Simulation summary

Within r2SCAN+rVV10, monoclinic NaCuSbTe3 (space group P21/m) is found to have a density of states at the Fermi energy of 0.40 per eV per atom.

The carbon-boron pair (C_Ge–B_Ge) in diamond-cubic Ge was studied in HSE06 hybrid DFT, where its complex binding energy (energy cost of separating the pair) for B_Ge (q = -1) + C_Ge (q = 0) -> (B_Ge–C_Ge) (q = -1) equals -0.46 eV.

Within r2SCAN meta-GGA, orthorhombic LiHSeO3 (space group P212121) is found to have an average volume per atom of 12.3 A^3/atom.

Within r2SCAN meta-GGA, tetragonal ScSn2 (space group I41/amd) is found to have a Sn–Sn nearest-neighbor distance of 2.95 Å and a distance between the nearest scandium and tin atoms of 3.04 Å.

Within GGA-PBEsol, orthorhombic Cd2Be2S3Se (space group Amm2) (at 2.5 GPa) is found to have an ε(0) of 9.3.

trigonal K2PdC2 (space group P-3m1) was studied in r2SCAN meta-GGA, where its E_f equals -0.07 eV/atom.

Within r2SCAN meta-GGA, a (0001) slab of hexagonal Sr2Mg17 (space group P63/mmc) (Mg-terminated, with Sr2Mg6 beneath) is found to have a WF of 3.45 eV.

Within r2SCAN+SOC, zinc-blende CdS is found to have a S (undoped, 900 K) of -544 μV/K.

Within r2SCAN meta-GGA, the (02-1) surface of Ca2Zr3O8 (space group P-1) is found to have a surface formation energy of 1.01 J m-2.

Within r2SCAN+SOC, n-type conduction in hexagonal Zr2N2Se (space group P63/mmc) (remark: The undoped crystal's own electrons and holes change the coefficient by 10 μV/K or more up to 10¹⁹ per cm³ at 900 K, and the second set's often at heavier doping and lower temperature too. Those values hang on the gap, and on giving electrons and holes the same relaxation time. r2SCAN usually makes a gap too narrow) is found to have a Seebeck coefficient (1e+18 cm⁻³ doping, 900 K) of -286 μV/K, a Seebeck coefficient (1e+19 cm⁻³ doping, 900 K) of -385 μV/K, a Seebeck coefficient (1e+20 cm⁻³ doping, 900 K) of -206 μV/K and a Seebeck coefficient (1e+21 cm⁻³ doping, 900 K) of -70 μV/K.

Lu5Si3 on 6H-SiC(000-1) was studied in r2SCAN with HSE06 band edges (remark: this method failed its lab check), where its electron injection barrier equals 1.82 eV and its hole injection barrier equals 1.09 eV.

cubic Cu9Al3Si (space group P-43m) was studied in r2SCAN meta-GGA, where its magnetic moment equals 0.00 Bohr magnetons per atom.

triclinic W6Mo5Mn (space group P-1) was studied in r2SCAN meta-GGA, where its N_5d(EF) of W in states/(eV·W atom) equals 0.39, its N_4d(EF) of Mo in states/(eV·Mo atom) equals 0.45 and its N_3d(EF) of Mn in states/(eV·Mn atom) equals 0.58.

Mg on Ga's site in Ga4SiO8 (space group C2/m) (site 4i at 0.24 0 0.64) was studied in HSE06 hybrid DFT (remark: further charges may be stable), where its (0/−) thermodynamic transition level above the valence band edge equals 0.74 eV and its (0/−) thermodynamic transition level below the conduction band edge equals 3.86 eV.

tetragonal Ni2Pt9Zn (space group P4/mmm) was studied in r2SCAN meta-GGA, where its maximum local spin magnetic moment μ_spin within a sphere equals 1.04 Bohr magnetons.

Within r2SCAN meta-GGA, La2Au6Zn (space group P-3m1) is found to have a N_5d(EF) of La in states/(eV·La atom) of 0.76, a N_4f(EF) of La in states/(eV·La atom) of 0.10, a N_5d(EF) of Au in states/(eV·Au atom) of 0.058 and a N_3d(EF) of Zn in states/(eV·Zn atom) of 0.007.

orthorhombic Na2UTeO7 (space group Ama2) (temp. 300 K) was studied in r2SCAN meta-GGA, where its phonon frequency below which 50% of the heat is carried equals 47 cm^-1 and its phonon frequency below which 90% of the heat is carried equals 409 cm^-1.

Within r2SCAN+rVV10, monoclinic In3AsS3 (space group Cm) (temp. 600 K) is found to have a phonon frequency below which 50% of the heat is carried of 34 cm^-1 and a phonon frequency below which 90% of the heat is carried of 87 cm^-1.

Within r2SCAN meta-GGA, orthorhombic RaSr3Sn4O12 (space group Amm2) is found to have a calculated electronic band gap of 2.20 eV.

Within r2SCAN meta-GGA, a (100) slab of orthorhombic Pt5Cu2Si (space group Pbam) is found to have a WF of 5.02 eV.

rhombohedral CaAl2O(BO3)2 (space group R-3c) (temp. 300 K) was studied in r2SCAN meta-GGA, where its lattice thermal conductivity (κl) along [100] equals 4.8 W/m-K, its κph ∥ b equals 4.8 W/m-K and its κL,c equals 3.9 W/m-K.

Within r2SCAN meta-GGA, orthorhombic LaMgRu (space group Cmce) is found to have a stiffness coefficient c44 of 30.5 GPa, a stiffness coefficient c55 of 33.3 GPa and a stiffness coefficient c66 of 28.0 GPa.

rhombohedral Cs3PbIn3Br8 (space group R-3m) was studied in r2SCAN+rVV10, where its energy separation ΔE to the next valence band equals 0.04 eV.

Within r2SCAN shifted to the HSE06 gap, monoclinic GdRuO4 (space group C2/c) is found to have a static refractive index n(0) of 2.51, an optical dielectric constant of 6.28, an index of refraction at 589 nm of 2.77, an optical anisotropy Δn in the long-wavelength limit of 0.331, a Δn(589 nm) of 0.512 and a direct optical absorption onset E_onset at 1 μm⁻¹ of 2.27 eV.

Ta3TeI7 (space group P63mc) was studied in r2SCAN+rVV10, where its exfoliation energy normalised by in-plane area equals 17.9 meV Å⁻², its E_exf equals 82 meV per atom, its vacuum level shift ΔE_vac across the layer equals 0.72 eV and its monolayer thickness between outermost atomic centers equals 3.98 Å.

Within r2SCAN+rVV10, monolayer PdSe2 on NiAl(110) (remark: the sheet didn't stay whole) is found to have a work of adhesion W_adh for rigid separation of 2.21 J m-2, an interfacial spacing of 2.17 Å, a work function Φ of the contact of 4.86 eV and a vacuum-level shift ΔE_vac upon sheet adsorption of 0.338 eV.

Within r2SCAN meta-GGA, vacancy-mediated palladium diffusion on the cobalt sublattice in hexagonal Co (space group P63/mmc) (hcp) (remark: In r2SCAN this host's supercell distorts by itself, as its close-packed layers shift by about 0.02 Å into pairs, which gains about 0.3 eV) is found to have a migration barrier in all three dimensions of 0.88 eV, an energy at the top of the highest solute-atom jump of 0.70 eV and a diffusion activation energy Q of 2.54 eV.

Within r2SCAN+D4, matlockite-type BaClF (space group P4/nmm) is found to have an E_f of -3.68 eV/atom.

β-acetonitrile (C2H3N) (at 2 GPa) was studied in DD-PBE0, where its calculated minimum vertical band gap equals 10.25 eV.

Within r2SCAN+rVV10, TiSiTe (space group P4/nmm) is found to have a bare intraband plasma frequency ħω_p of 3.24 eV, a minimum unscreened plasma energy over polarizations of 1.24 eV, a lowest plasmon frequency of 18.27 eV, a solar absorptivity of the opaque material of 54 %, a visible light transmittance of a 10 nm film of 30 % and a width of the hyperbolic frequency range of 0.15 eV.

Within r2SCAN+D3(BJ)-ATM, C18H8N4O2 (space group C2/m) (-2% uniaxial strain along [100]) (remark: doubtful) is found to have a hole effective mass (harmonic mean over directions) of 1.948 mₑ.

tetragonal TaNbMn2 (space group P4/mmm) was studied in r2SCAN meta-GGA, where its 450 nm reflectance equals 62 %, its 550 nm reflectance equals 62 %, its 633 nm reflectance equals 60 % and its 650 nm reflectance equals 60 %.